DFT (r2SCAN) predicts that SnCuNd (P6₃mc) has an energy of formation of -0.66 eV/atom.
PBE0 gives Lu₅Si₃ (P6₃/mcm) an energy of formation of -0.76 eV/atom.
DFT (PBEsol) gives NpI3 (P63/m) (remark: not the ground state) an energy of formation of -0.97 eV/atom. Experimentally, NpI3 (Cmcm) has a formation enthalpy of -120 kcal/mol (298 K).
DFT (r2SCAN) gives Ac2AlN3 (Cmce) an energy of formation of -1.44 eV/atom.